Compound	Symmetry	Functional	Result
Mn3 Ni1	P6<sub>3</sub>/mmc	DFT (r2SCAN)	isochoric heat capacity (50 K) 19.2 J/(mol K); isochoric heat capacity (100 K) 57.2 J/(mol K); isochoric heat capacity (200 K) 85.6 J/(mol K); isochoric heat capacity (298 K) 92.8 J/(mol K); isochoric heat capacity (600 K) 98.0 J/(mol K); isochoric heat capacity (1000 K) 99.2 J/(mol K)
Sr2RhIr2	Immm	DFT (r2SCAN)	energy above hull 13 meV/atom; cohesive energy 4.98 eV/atom; states at Fermi level 0.46 per eV per atom; unenhanced Sommerfeld coefficient 5.45 mJ/(mol K²); density 9.72 g/cm³; formation energy with spin-orbit coupling -0.321 eV/atom